Calculations on Sr2AgIn2 (C2/m) with r2SCAN yield an imaginary part of the dielectric constant due to interband transitions at 0.5 eV of 69, an imaginary part of the dielectric constant due to interband transitions at 0.75 eV of 37, an imaginary part of the dielectric constant due to interband transitions at 1 eV of 26, an imaginary part of the dielectric constant due to interband transitions at 1.25 eV of 19, an imaginary part of the dielectric constant due to interband transitions at 1.5 eV of 20 and an imaginary part of the dielectric constant due to interband transitions at 2 eV of 14. Calculations on Cu₄PdSc₅ (P4/mmm) with r2SCAN yield an imaginary part of the dielectric constant due to interband transitions at 0.5 eV of 64, an imaginary part of the dielectric constant due to interband transitions at 0.75 eV of 31, an imaginary part of the dielectric constant due to interband transitions at 1 eV of 16, an imaginary part of the dielectric constant due to interband transitions at 1.25 eV of 8.1, an imaginary part of the dielectric constant due to interband transitions at 1.5 eV of 6.4 and an imaginary part of the dielectric constant due to interband transitions at 2 eV of 6.2. Calculations on Rh₇Sc₄Sb₆ (Im3̄m) with r2SCAN yield an imaginary part of the dielectric constant due to interband transitions at 0.5 eV of 21, an imaginary part of the dielectric constant due to interband transitions at 0.75 eV of 38, an imaginary part of the dielectric constant due to interband transitions at 1 eV of 23, an imaginary part of the dielectric constant due to interband transitions at 1.25 eV of 23, an imaginary part of the dielectric constant due to interband transitions at 1.5 eV of 28 and an imaginary part of the dielectric constant due to interband transitions at 2 eV of 18. With r2SCAN, we obtain for Sr3LaAg4 (P4/mmm) an imaginary part of the dielectric constant due to interband transitions at 3 eV of 6.8 and an imaginary part of the dielectric constant due to interband transitions at 5 eV of 4.0.